Computed values

Crystal; Space group; Theory; Real part of the dielectric function at 633 nm; Imaginary part of the relative permittivity at 633 nm
Ba2AuTe3; Cmcm; r²SCAN+rVV10; 5.7; 1.4
LaIrAl4; Cmcm; DFT-r2SCAN; -5.2; 18
SrNi4Sn6; I-42m; DFT-r2SCAN; 2.0; 23
D019 Mn3Ga; P63/mmc; DFT-r2SCAN; 0.79; 17